{"formula": "TiTaCN", "sg": "P4/mmm, no. 123", "xc": "PET-OMAD-S (machine-learned potential)", "lowest q = 0 optical phonon frequency ν_opt (minus sign if imaginary) [cm⁻¹]": 198.7, "average linear thermal expansion coefficient at 300 K [ppm/°C]": 4.110, "basal-plane linear expansion coefficient α_⊥ at 300 K [ppm/°C]": 4.422, "α_c at 300 K [ppm/°C]": 3.487, "macroscopic Grüneisen parameter at 300 K": 1.187, "heat capacity C_p at 300 K [J/(mol K)]": 74.24}